First-principles data

Crystal, Space group, Case, Method, Result
TiAuGa₂, P4/mmm, using the TiAuAl₂ cell parameters, MACE-MPA-0 (machine-learned potential), frequency of the lowest Γ-point optical mode (negative values denote imaginary frequencies) 83.87 cm⁻¹
GaGeP, P3m1, -, DFT (r2SCAN), frequency of the lowest Γ-point optical mode (negative values denote imaginary frequencies) 66.70 cm⁻¹
K₂RbLaI₆, R3, -, SevenNet-l3i5 (machine-learned potential), frequency of the lowest Γ-point optical mode (negative values denote imaginary frequencies) 20.63 cm⁻¹
weberite-type La₃TaO₇, -, -1% uniaxial strain parallel to [100], DFT (PBEsol), frequency of the lowest Γ-point optical mode (negative values denote imaginary frequencies) -32.19 cm⁻¹; mean electronic dielectric constant ε∞ 4.914; orientationally averaged refractive index in the long-wavelength limit 2.217
SnSe₂, R3m, -, r2SCAN+D3(BJ), frequency of the lowest Γ-point optical mode (negative values denote imaginary frequencies) 56.79 cm⁻¹
TaRh2B4, Immm, -1.5% uniaxial strain along [001], DFT (PBEsol), frequency of the lowest Γ-point optical mode (negative values denote imaginary frequencies) 113.9 cm⁻¹
ScIrSi₃, I4mm, -, PET-OMat-S (machine-learned potential), frequency of the lowest Γ-point optical mode (negative values denote imaginary frequencies) 107.7 cm⁻¹
HfSnS₂, R3̄m, -, rev-vdW-DF2, frequency of the lowest Γ-point optical mode (negative values denote imaginary frequencies) 27.33 cm⁻¹
SrZrSi2O7, C2, -, DFT (PBEsol), frequency of the lowest Γ-point optical mode (negative values denote imaginary frequencies) 54.17 cm⁻¹; mean electronic dielectric constant ε∞ 3.431; orientationally averaged refractive index in the long-wavelength limit 1.852
SO₃, P2₁/c, (001) plane strained biaxially by +2.25%, SevenNet-l3i5+D3(BJ) (machine-learned potential), frequency of the lowest Γ-point optical mode (negative values denote imaginary frequencies) 34.23 cm⁻¹
RbLi₂SbBr₆, R3̄, (0001) plane strained biaxially by +1.6%, DFT (PBEsol), frequency of the lowest Γ-point optical mode (negative values denote imaginary frequencies) 39.36 cm⁻¹
Be₂CdSSe₂, Cmc2₁, -, PBE0, frequency of the lowest Γ-point optical mode (negative values denote imaginary frequencies) 64.16 cm⁻¹